| Crystal | Symmetry | experimental value | Functional | Remark | net spin moment [Bohr magnetons per atom] |
|---|---|---|---|---|---|
| Cu2Sb-type manganese aluminum germanide | - | saturation moment per atom = 0.567 μB (Cu2Sb type) | r²SCAN | - | 0.80 |
| C8H20Cl2CoN4O4 | #2 | - | r²SCAN+rVV10 | - | 0.08 |
| Li6Mg5Sb4O16F4 | I-4 | - | r²SCAN | - | 0.00 |
| Na3CoO3 | #2 | - | r²SCAN+U | - | 0.00 |
| Tl3CrBr6 | #14 | - | r²SCAN+U+rVV10 | - | 0.30 |
| Zr3MnO | Pm-3m | - | rSCAN | - | 0.56 |
| NdZnGa3 | #119 | - | r²SCAN | 4f moments left out | 0.00 |
| Hf3Ti4 | P63/m | - | r²SCAN | - | 0.00 |